First-principles data

With r2SCAN, we obtain for CdAl4As4Se [No. 160] (at 600 K) a median velocity of phonons carrying heat along the best-conducting direction of 1.9 km s⁻¹ and a median relaxation time τ of the heat carriers in the direction of maximum thermal conductivity of 14 ps.
Calculations on SrMgIn [No. 12] with r2SCAN yield a real part of the dielectric function at 633 nm of -8.1 and an ε2 at 633 nm of 18.
With r2SCAN, we obtain for LiRu9Pd2 [P-6m2] a total magnetic moment per atom of 0.00 μ_B/atom.
With PET-OMat-S (machine-learned potential), we obtain for Fe3GaAl(10-11) [No. 166] (4.2 Å film) a γ_surf of 1.71 J/m^2.
With mBEEF, we obtain for TiNbAlC [No. 164] a D(E) averaged from about 0.2 eV below to about 0.2 eV above EF of 0.297 states/eV per atom.
With r2SCAN, we obtain for Cu4TiSe4 [I-42m] a shear modulus G of 32.4 GPa, a Young's modulus (Y) of 84.1 GPa, a Poisson's ratio (μ) of 0.30, a crystallographic density Dx of 5.78 g/cm3, a hydrostatic bulk modulus of 69.0 GPa and an A^U of 0.18.
With r²SCAN+rVV10, we obtain for the anti-ThCr2Si2-type La2BiO2(101)/cubic GaP(100) interface a smallest cross-interface atomic separation of 1.91 angstrom and an interfacial dipole of -2.92 eV.
Calculations on CsTl2InCl4 [P2/m] with r²SCAN+rVV10 yield a CBM effective mass of 0.45 m0.